EAM (force field) gives PtCo3Cu2 [Cmmm] (remark: doubtful: it relaxed to a cell whose proportions differ from the given one's by over 8%) a unit cell volume (Z = 2) of 139.7 Å³.

HSE06 gives Ni3Zn2Si [R-3m] a volume of the unit cell (hexagonal axes, 18 atoms) of 218.2 Å³.